Calculated properties

We ran r2SCAN meta-GGA on the (11-20) surface of Cd4ZnS5 (space group R3m) (ending in Cd4ZnS5 over Cd4ZnS5) and found that its surface energy γ is 0.43 J m⁻².